Simulation summary

With r²SCAN+U, we obtain for NiBi$_{2}$GeO$_{6}$ in #146 a highest spin moment in any atom-centred sphere of 1.69 μ_B.
Calculations on ErO5SbZr in C2/c with r²SCAN+rVV10 yield a calculated density of 7.12 g/cm^3 and a decomposition energy (negative if stable) of 41 meV/atom.
Calculations on Sr3Sc2In9 in Immm with r2SCAN meta-GGA yield an average volume per atom of 28 Å³ per atom.
With r2SCAN meta-GGA, we obtain for LiAg2InCl6 in R3 a hole effective mass in the ab plane of 4.7 m₀ and a hole eff. mass (c direction) of 5.8 m₀.
With r2SCAN meta-GGA, we obtain for Fe$_{4}$CeB$_{4}$ in #86 a PDOS(E$_{F}$) of cerium 5d orbitals per eV per atom of Ce of 0.41, a PDOS(E$_{F}$) of cerium 4f orbitals per eV per atom of Ce of 2.25, a PDOS(E$_{F}$) of iron 3d orbitals per eV per atom of Fe of 1.15 and a PDOS(E$_{F}$) of boron 2p orbitals per eV per atom of B of 0.097.
Calculations on SnGaLiSe$_{4}$ in #39 with DFT (PBEsol) (remark: doubtful) yield a hole eff. mass (directional harmonic avg.) of 0.773 m₀.
With MACE-MPA-0 (machine-learned potential), we obtain for Mn$_{2}$YB$_{2}$ in #139 a formation enthalpy of -0.4 eV/atom.
With r²SCAN+U, we obtain for TiSrBaF$_{6}$ in #156 a formation enthalpy of -3.9 eV/atom.